Computed values

## Ba3WO6 in C2/m
DFT (r2SCAN) results
α_e: 2.92
stabilisation energy of the electron polaron: 175 meV
polaron effective mass m*_p (electron): 1.5 m0
hole Fröhlich coupling constant: 4.55
binding energy of the hole polaron: 278 meV
effective mass of the hole polaron: 6.3 m0

## KNdS2O8 in #2
DFT (r2SCAN) results
α_e: 11.6
hole Fröhlich coupling constant: 15.9
averaged LO-phonon energy E_LO: 46 meV

## CaSr2BaSb2O in #107
r²SCAN+rVV10 and r²SCAN results
α_e: 0.939
stabilisation energy of the electron polaron: 23 meV
polaron effective mass m*_p (electron): 0.29 m0
hole Fröhlich coupling constant: 1.27
binding energy of the hole polaron: 32 meV

## SrSeO3 in #11
DFT (r2SCAN) results
α_e: 5.17
stabilisation energy of the electron polaron: 204 meV
hole Fröhlich coupling constant: 7.05
averaged LO-phonon energy E_LO: 37 meV

## Bi2LuO4I in #123
DFT (r2SCAN) results
α_e: 1.21
stabilisation energy of the electron polaron: 50 meV
polaron effective mass m*_p (electron): 0.29 m0
averaged LO-phonon energy E_LO: 41 meV

## HgMgS2 in #156
DFT (r2SCAN) results
α_e: 0.760
stabilisation energy of the electron polaron: 23 meV
polaron effective mass m*_p (electron): 0.17 m0
hole Fröhlich coupling constant: 1.80
binding energy of the hole polaron: 56 meV
effective mass of the hole polaron: 1.5 m0

## LiNbO3-type SnMgO3
DFT (r2SCAN) results
α_e: 1.32
stabilisation energy of the electron polaron: 103 meV
polaron effective mass m*_p (electron): 0.42 m0
averaged LO-phonon energy E_LO: 77 meV

## hexagonal perovskite Nb4Ba5O15
DFT (r2SCAN) results
α_e: 3.59
stabilisation energy of the electron polaron: 233 meV
averaged LO-phonon energy E_LO: 63 meV